Calculated properties

* ScHf6N [C2/c]: r²SCAN particle elongation (Gibbs–Wulff construction) 1.02, flatness of the Wulff construction 1.03, relative area of the most exposed facet family in the Wulff construction 17 %, average surface energy of the equilibrium crystal shape 2.01 J/m2, E$_f$ of a 5 nm nanoparticle -0.199 eV per atom, ECS sphericity 0.96
* VCuCd$_2$ [P4/mmm, tetragonal]: PET-OMat-S (machine-learned potential) (remark: not the ground state) atomic volume 17.5 Å³/atom
* Sr$_6$SeS$_5$ [C2/m, monoclinic], electrons: HSE06 + spin-orbit coupling Seebeck coefficient (1e+18 cm⁻³ doping, 300 K) -494 μV K⁻¹, Seebeck coefficient (1e+19 cm⁻³ doping, 300 K) -298 μV K⁻¹, Seebeck coefficient (1e+20 cm⁻³ doping, 300 K) -122 μV K⁻¹, Seebeck coefficient (1e+21 cm⁻³ doping, 300 K) -29 μV K⁻¹
* Mg$_2$CdHgS$_3$Se [Pm, monoclinic]: EV93 hole effective mass (harmonic mean over directions) 0.550 m0
* Ti$_3$Cu$_4$Al [Pmm2, orthorhombic], Zn substitutional on Al, 1 in 4: HSE06 average DOS within approximately ±0.4 eV of the Fermi level 0.450 states/eV per atom
* Sr2SnSeS3 [Ama2], holes: HSE06 + spin-orbit coupling Seebeck coefficient (1e+18 cm⁻³ doping, 900 K) 724 μV K⁻¹, Seebeck coefficient (1e+19 cm⁻³ doping, 900 K) 525 μV K⁻¹, Seebeck coefficient (1e+20 cm⁻³ doping, 900 K) 328 μV K⁻¹, Seebeck coefficient (1e+21 cm⁻³ doping, 900 K) 137 μV K⁻¹
* Ti$_4$Ru$_3$Cu [Pmmm, orthorhombic]: PBEsol formation enthalpy -0.57 eV per atom
* C$_7$H$_9$NO$_6$S [P$\bar{1}$, triclinic]: r²SCAN+rVV10 m* of holes at 3° from the a-axis 0.88 m0, hole effective mass m$_h$* at 4° from [010] 4.3 m0